Calculated properties

r2SCAN+rVV10 gives Rb₄PoS [#166] a field gradient Vzz (Po) of 12.7 ×10²¹ V/m², a field gradient's asymmetry (Po) of 0.00, a field gradient Vzz (S) of -1.84 ×10²¹ V/m², a field gradient's asymmetry (S) of 0.00, a quadrupole coupling size (S) of 3.09 MHz and a highest NQR line (S) of 1.54 MHz.
r2SCAN gives LaFeCoC₂ [#119] a field gradient Vzz (La) of -19.6 ×10²¹ V/m², a field gradient's asymmetry (La) of 0.00, a quadrupole coupling size (La) of 97.5 MHz, a highest NQR line (La) of 20.9 MHz, a field gradient Vzz (Fe) of 1.36 ×10²¹ V/m² and a field gradient's asymmetry (Fe) of 0.00.
r2SCAN+U predicts that CoGaAlO₄ [#76] has a field gradient Vzz (Co) of 10.6 ×10²¹ V/m², a field gradient's asymmetry (Co) of 0.75, a quadrupole coupling size (Co) of 108 MHz, a highest NQR line (Co) of 21.7 MHz, a field gradient Vzz (Ga) of 1.89 ×10²¹ V/m² and a field gradient's asymmetry (Ga) of 0.96.
r2SCAN gives Ti2TaPd3 [Cmmm] a field gradient Vzz (Ti) of 0.29 ×10²¹ V/m², a field gradient's asymmetry (Ti) of 0.86, a quadrupole coupling size (Ti) of 1.76 MHz, a highest NQR line (Ti) of 0.347 MHz, a field gradient Vzz (Ta) of -2.50 ×10²¹ V/m² and a field gradient's asymmetry (Ta) of 0.85.